Computed values

| crystal | symmetry | functional | plasma energy [eV] | rms Fermi velocity ⟨v_F²⟩^(1/2) [×10⁵ m/s] | ρ0 × λ [×10⁻¹⁶ Ω m²] | smallest intraband plasma frequency [eV] | maximum plasma energy ħω_p [eV] | ρλ product along the best axis [×10⁻¹⁶ Ω m²] |
|---|---|---|---|---|---|---|---|---|
| Zr2Ga | I4/mcm | r²SCAN | 4.03 | 3.88 | 12.6 | 3.54 | 4.86 | 9.56 |
| NiZrHfSi2 | C2/m | r²SCAN | 2.91 | 2.80 | 19.4 | 2.66 | 3.20 | 16.7 |
| Zn4Co2Sc | I4/mmm | r²SCAN | 2.38 | 2.61 | 25.0 | 1.78 | 2.62 | 21.2 |
| AuHf4C2N | R-3m | r²SCAN | 4.15 | 4.94 | 15.1 | 2.78 | 4.68 | 11.8 |
| Ti4LaS8 | R-3m | r²SCAN | 2.76 | 3.58 | 24.5 | 0.86 | 3.33 | 16.9 |
| Y4SiAs2Se | I-4m2 | r²SCAN | 1.88 | 5.38 | 79.5 | 1.82 | 2.00 | 71.7 |
| Nb4InGeC2 | P-6m2 | r²SCAN | 3.86 | 4.67 | 16.7 | 2.59 | 4.35 | 13.3 |
| Ir3Mg | Imm2 | r²SCAN | 5.69 | 6.42 | 10.3 | 3.81 | 7.39 | 6.49 |